First-principles data

Formula; Symmetry; System; Functional; Result; lab value
rhombohedral YRu₂NiGa₄; R3̄m; with the lattice vectors of YCo₂NiGa₄; r2SCAN+rVV10; electronic density of states near the Fermi level (within about 0.2 eV) 0.448 states/eV per atom; -
tetragonal SrTiPt₂Sn; I4̄m2; -; vdW-DF3-opt1; electronic density of states near the Fermi level (within about 0.2 eV) 0.725 states/eV per atom; -
rhombohedral WTa₄C₅; R3m; -; PBEsol; electronic density of states near the Fermi level (within about 0.2 eV) 0.446 states/eV per atom; -
cubic VPt₇; Fm3̄m; -; PBEsol; "electronic density of states near the Fermi level (within about 0.2 eV) 1.412 states/eV per atom; spin polarisation of the electronic states near the Fermi level 27.56 %; maximum spin magnetic moment on a single atom 1.232 μB"; -
Ta4NiCo; I422; +1% uniaxial strain along [001]; BEEF-vdW; "electronic density of states near the Fermi level (within about 0.2 eV) 0.969 states/eV per atom; total energy per atom referenced to zero strain 1.459 meV/atom; uniaxial tensile stress (negative in compression) 3.033 GPa"; -
Ba2Cu4Sn3Bi; P-4m2; on the lattice of Ba2Pd4Sn3Bi; LDA; electronic density of states near the Fermi level (within about 0.2 eV) 0.470 states/eV per atom; -
rhombohedral perovskite LaCuO₃; -; (101̄0) plane strained biaxially by -1%; LDA; "electronic density of states near the Fermi level (within about 0.2 eV) 0.258 states/eV per atom; total energy per atom referenced to zero strain 1.738 meV/atom; average in-plane stress (σxx + σyy)/2 (tensile > 0) -2.673 GPa"; -
Pd3Ag3Sn2; P-6m2; -; WC; electronic density of states near the Fermi level (within about 0.2 eV) 0.443 states/eV per atom; -
CaPdSb; P63/mmc; on the lattice of SrPdSb; r2SCAN+SOC; electronic density of states near the Fermi level (within about 0.2 eV) 0.782 states/eV per atom; -
B2 ZnMn; Pm3̄m; -; AM05; "electronic density of states near the Fermi level (within about 0.2 eV) 0.764 states/eV per atom; ⟨vF⟩ 3.164 10⁵ m/s; spin polarisation of the electronic states near the Fermi level -24.00 %; maximum spin magnetic moment on a single atom 3.119 μB"; Mn0.50Zn0.50 (alloy, β1, CsCl type, Pm-3m): ordered moment = 3.4 μB (for Mn, canted, total Mn moment, neutron diffraction)
orthorhombic Sc₃GaO; Cmcm; -; r2SCAN; electronic density of states near the Fermi level (within about 0.2 eV) 0.658 states/eV per atom; -
AgNb2B6; P6/mmm; -; PBEsol; "electronic density of states near the Fermi level (within about 0.2 eV) 0.330 states/eV per atom; VRH shear modulus G 142.4 GPa; E_VRH 360.8 GPa; elastic constant C11 511.7 GPa; elastic constant C12 145.8 GPa; elastic constant C13 153.6 GPa"; -
Hf4MgC2As; P-6m2; -; LDA; electronic density of states near the Fermi level (within about 0.2 eV) 0.623 states/eV per atom; -
trigonal NbVInC; P3̄m1; -; r2SCAN+D3(BJ); electronic density of states near the Fermi level (within about 0.2 eV) 0.599 states/eV per atom; -